{"formula": "ZnCu2Sc3", "sg": "#123", "case": "+1% uniaxial deformation along [110]", "xc": "GGA-PBEsol", "lowest optical phonon at the zone centre (negative if imaginary) [cm⁻¹]": 101.3}
{"formula": "MgAuZn4", "sg": "Cmcm", "xc": "r2SCAN meta-GGA", "volume [Å³ per atom]": 16.2}
{"formula": "wurtzite GaN", "sg": "P63mc", "case": "C on N's site next to interstitial F", "xc": "HSE06 hybrid DFT", "remark": "C_N–F_i(+1) can rearrange into a lower defect; the host may rearrange around C_N–F_i(+1); C_N–F_i can rearrange into a lower defect; F_i can rearrange into a lower defect", "binding energy (positive if they attract) (C_N(0) + F_i(+1) → C_N–F_i(+1)) [eV]": 2.18}
{"formula": "InAuGd", "sg": "#189", "xc": "r2SCAN meta-GGA", "field gradient Vzz (Gd) [×10²¹ V/m²]": -5.70, "field gradient's asymmetry (Gd)": 0.96, "quadrupole coupling size (Gd) [MHz]": 175, "highest NQR line (Gd) [MHz]": 100, "field gradient Vzz (In) [×10²¹ V/m²]": -5.72, "field gradient's asymmetry (In)": 0.18}
{"formula": "CdCu2GeTeS3", "sg": "#8", "case": "Sb_Ge", "xc": "r²SCAN with HSE06 band edges", "zero phonon line (hole capture at charge 0) [eV]": 0.69, "relaxation energy (hole capture at charge 0) [eV]": 0.19, "mean phonon energy (hole capture at charge 0) [meV]": 20, "lower bound on the Huang Rhys factor (hole capture at charge 0)": 9.3, "classical barrier to nonradiative capture (hole capture at charge 0) [eV]": 0.33, "emission peak if radiative (hole capture at charge 0) [eV]": 0.50}
{"formula": "Eu4AsSe3", "sg": "#139", "xc": "r²SCAN+rVV10", "interband ε2 (3 eV)": 4.0, "interband ε2 (5 eV)": 6.0}
{"formula": "Zn0.4375Mg0.5625S0.0625Se0.9375/GaAs heterostructure, (110) orientation, at the in-plane lattice constant of GaAs", "xc": "HSE06+SOC", "hole barrier from the first layer into the second [eV]": -1.423, "computed first layer's gap [eV]": 2.954, "computed second layer's gap [eV]": 1.304}
{"formula": "HP3-SiS2", "case": "V_S, Δμ at the growth limit of lowest defect ΔH_f", "xc": "r²SCAN with HSE06 band edges", "formation energy with Fermi level at valence band top (charge +2) [eV]": -0.92, "formation energy with Fermi level at valence band top (charge +1) [eV]": 1.03, "formation energy with Fermi level at valence band top (charge 0) [eV]": 1.41, "formation energy with Fermi level at valence band top (charge -1) [eV]": 4.78, "formation energy with Fermi level at valence band top (charge -2) [eV]": 8.53}